First-principles data

Formula  Symmetry  Case  Theory  Result
Ba2GaSbAs  P21/m  -  r2SCAN+rVV10  Fermi-level density of states g(EF) in the presence of SOC 0.42 per eV per atom
Ga4Pt3PdCa2  P-4m2, no. 115  -  r2SCAN  absorptive part of the interband relative permittivity at 0.5 eV 109; absorptive part of the interband relative permittivity at 0.75 eV 69; absorptive part of the interband relative permittivity at 1 eV 41; absorptive part of the interband relative permittivity at 1.25 eV 31; absorptive part of the interband relative permittivity at 1.5 eV 26; absorptive part of the interband relative permittivity at 2 eV 13
TcSr3H7  P63/mmc, no. 194  -  r2SCAN  shortest Tc–H distance 1.80 angstrom; shortest Sr–H distance 2.42 angstrom
NiV2O6  P-1  (11-1) surface, ending in 3 O over Ni, from the bulk band edges  HSE06  conduction band minimum below the vacuum level 5.00 eV
ZnPdRhMg  F-43m, no. 216  (110)-oriented surface, 4.3 Å film  PBEsol  E_vac − EF 4.29 eV
ScSb3Te6  R-3m  -  HSE06  theoretical direct band gap 1.10 eV; theoretical electronic band gap Eg with SOC included 0.86 eV; theoretical minimum direct band gap with spin-orbit coupling 0.94 eV
Pt5NiAs  P4/mmm, no. 123  -  r2SCAN  formation energy from the elements -0.14 eV/atom
CaAu2O4  I41/a  electrons  r2SCAN+SOC  thermoelectric power (TEP) at 600 K with doping of 1e+18 per cubic centimetre -707 μV K⁻¹; thermoelectric power (TEP) at 600 K with doping of 1e+19 per cubic centimetre -509 μV K⁻¹; thermoelectric power (TEP) at 600 K with doping of 1e+20 per cubic centimetre -312 μV K⁻¹; thermoelectric power (TEP) at 600 K with doping of 1e+21 per cubic centimetre -126 μV K⁻¹